crystal; symmetry; case; theory; remark; result
amorphous Si59Ge24Al17 oxide; -; -; r2SCAN+rVV10; a learned potential made the glass; mass density (ρ) 2.69 g/cm3
MgTiCu4; F-43m; -; r2SCAN meta-GGA; -; "calculated density 6.659 g/cm3; mean distance to the closest neighbouring atom 2.572 angstrom; unit-cell parameter a 6.879 angstrom; mean Ti-site bond distance (CN = 16) 2.884 angstrom"
Y3MgNi2; P4/mmm; -; r2SCAN meta-GGA; -; "Y–Ni nearest-neighbor distance 2.88 angstrom; NN Mg–Mg separation 3.40 angstrom"
WNi3In2; P4/mmm; -; DFT-LDA; -; "average DOS within approximately ±0.2 eV of the Fermi level 0.644 states/eV per atom; arithmetic mean of the Voigt and Reuss shear moduli 61.93 GPa; aggregate Young's modulus Y (VRH) 167.5 GPa; single-crystal elastic constant C11 247.4 GPa; single-crystal elastic constant C12 161.1 GPa; single-crystal elastic constant C13 166.4 GPa"
Mg2Nb2Zr; I4/mmm; -; HSE06 hybrid DFT; -; formation enthalpy 0.2 eV atom⁻¹
AgPdF4; C2/m; (100) surface; r2SCAN meta-GGA; -; specific surface energy 0.2 J/m2
Sc3Ni8Cu; R3m; -; r2SCAN meta-GGA; -; main component V_zz of the EFG tensor at Cu -0.01 ×10²¹ V/m²
Nb5W4Mn; P4/mmm; -; r2SCAN meta-GGA; -; "magnitude of the Mn spin magnetic moment with spin-orbit coupling 2.60 μ_B; net spin magnetic moment including spin–orbit interaction 1.05 μB per formula unit"
Pr7Pt3; P6_3mc; -; r2SCAN meta-GGA; -; "relative increase in electrical resistivity with temperature at room temperature 0.34 % per K; volume resistivity at 77 K 61 μΩ·cm; ρ_wire (8 nm, 300 K, best of three axes) 260 μΩ·cm; current-weighted MFP at room temperature 1.3 nm; Drude relaxation time at room temperature 5.4 fs; electron thermal conductivity k_e at room temperature (WF law) 2.7 W/(m·K)"
Ir3RuO8; Immm; -; TM; doubtful: it includes the strain energy of another functional's geometry; formation enthalpy -0.9 eV atom⁻¹
I4/mmm In (110)/R-3c LaCuO3 (01-12) interface, fit 2; -; -; r2SCAN+rVV10; -; "interfacial work of separation 3.48 J/m2; minimum distance across the interface d_min 2.09 angstrom; work function difference (In minus LaCuO3) -2.27 eV"
LiGaPo2; I-42d; -; HSE06 hybrid DFT; -; "calculated lowest direct bandgap 1.39 eV; bandgap calculated with spin–orbit coupling (SOC) 0.51 eV; calculated smallest same-k valence-to-conduction gap with SOC 0.51 eV"